palladium boride (Pd$_{7}$B$_{3}$) [P6$_{3}$mc, no. 186] by RPBE (remark: on (10−10)) => electrochemical double layer capacitance per unit area at the RPBE level 17.3 μF/cm², PZC (RPBE) -0.21 V